Calculated properties

| formula | symmetry | theory | remark | result |
|---|---|---|---|---|
| Nd0.6Hf0.4O1.7 on top of gallium nitride | - | r²SCAN with hybrid band edges | a learned potential made the glass; this method failed a lab check: barrier for electrons; 4f levels left out | barrier height for electrons going from the semiconductor to the insulator 1.75 eV |
| Ag2CuBr3 | P3m1 | r²SCAN+rVV10 shifted to the HSE06 gap | - | long-wavelength index of refraction 2.06; electronic dielectric constant 4.24; RI at 589 nm 2.25; birefringence in the long-wavelength limit 0.110; birefringence value (Δn) at λ = 589 nm 0.200; photon energy hν at the 1 per micron onset of direct absorption 1.99 eV |